First-principles data

r²SCAN+U predicts that CrVO₄ (chromium vanadate) [#12] has a net magnetic moment of 3.0 μB/formula unit.